Simulation summary

At the G₀W₀@r2SCAN level, Ca2N8Si5 (Cc) shows a calculated lowest direct QP bandgap (G0W0, before subtracting the exciton binding energy) of 5.62 eV.